Computed values

[r2SCAN, harmonic] YAlN2 [Pna21, No. 33]: maximum phonon wavenumber at the r2SCAN level = 797 cm⁻¹, ω_min at cell-doubling q-points (r2SCAN, negative if imaginary) = 55 cm⁻¹, upper edge divided by lower edge of the lowest-frequency gap in the r2SCAN phonon spectrum (set to 1 without a gap) = 1.1, volumetric lattice heat capacity CV/V at 298 K from r2SCAN harmonic phonons = 2.156 MJ/(m³·K)